Formula & Symmetry & Functional & Result \\
\hline
calcium manganese germanide CaMn3Ge2 & P63/mmc, no. 194 & r²SCAN & magnitude of the Ge quadrupole coupling constant 24.5 MHz; highest Ge NQR frequency 4.09 MHz \\
Ac2AsH2Cl & P-3m1, no. 164 & r²SCAN & magnitude of the Cl quadrupole coupling constant 2.44 MHz; highest Cl NQR frequency 1.22 MHz \\
intermetallic CaIrGa & Imma, no. 74 & r²SCAN & magnitude of the Ga quadrupole coupling constant 41.0 MHz; highest Ga NQR frequency 21.1 MHz \\
BaPt2GaSi & P4/nmm & r²SCAN & magnitude of the Ga quadrupole coupling constant 6.11 MHz; highest Ga NQR frequency 3.06 MHz; V_zz(Si) -0.70 ×10²¹ V/m²; EFG asymmetry parameter η at the Si site 0.00 \\